Computed values

According to r²SCAN, orthorhombic Ag$_4$Bi$_2$O$_5$ (space group Pmm2, orthorhombic) has a density of 9.24 g/cm³, an energy above competing phases of 126 meV/atom and a cohesive energy of 3.30 eV/atom.

At the r²SCAN level, cubic CuMn$_4$AlSe$_8$ (space group F-43m, cubic) shows a highest phonon frequency of 319 cm-1, a mean phonon frequency of 155 cm-1, a Debye temperature of the mean phonon frequency of 297 K, a widest phonon gap of 61 cm-1, a zero point energy of 28.8 meV/atom and an isochoric specific heat at 298 K of 0.351 J/(g K).

According to MGGAC, hexagonal ReFeGe (space group P6$_3$/mmc, hexagonal) (same cell size and shape as MnFeGe) has a density of states within about 0.2 eV of the Fermi level of 0.825 states/eV per atom, a spin polarisation near the Fermi level of -50.14 % and a largest spin moment on one atom of 2.481 μB.

According to r2SCAN+SOC, monoclinic SrVN$_2$ (space group P2$_1$/c, monoclinic) has a valence spin splitting of 0.00 meV, a valence spin splitting coefficient α of 0.00 eV Å, a conduction spin splitting of 0.00 meV and a conduction spin splitting coefficient α of 0.00 eV Å.